DFT results

We ran r2SCAN on LuOsB4 in Pbam and found that its unit cell volume (24 atoms) is 237.1 Å³ and its volume per atom is 9.880 Å³.

When NbRuTa2 in P4/mmm is calculated with optPBE-vdW, the unit cell volume (4 atoms) is 67.91 Å³.